Calculated properties

orthorhombic La4O4Te3 [No. 38] by r²SCAN (remark: has imaginary modes; without LO-TO splitting) -> maximum zone-center phonon frequency (no LO-TO splitting) 411 cm-1